Calculated properties

## La2YFe9 (R-3m)
DFT (r2SCAN) results
density of states at the Fermi energy: 0.75 per eV per atom

## FeSbTe (Pmn21)
DFT (r2SCAN) results
density of states at the Fermi energy: 0.13 per eV per atom

## BaCuUS4 (P21/m)
DFT (r2SCAN) results
density of states at the Fermi energy: 0.13 per eV per atom

## ZnCu$_2$Pt (P4/mmm)
DFT (r2SCAN) results
density of states at the Fermi energy: 0.19 per eV per atom